r2SCAN+rVV10 run on ordered Mg0.5Zn0.5Se (I-42d) finished: rms atomic displacement of magnesium per Cartesian direction at 298 K = 0.119 Å, rms atomic displacement of zinc per Cartesian direction at 298 K = 0.118 Å, rms atomic displacement of selenium per Cartesian direction at 298 K = 0.106 Å